{"formula": "InNbO4", "sg": "P2/c", "xc": "DFT-r2SCAN", "heat capacity per unit mass at 300 K [J/(g K)]": 0.421}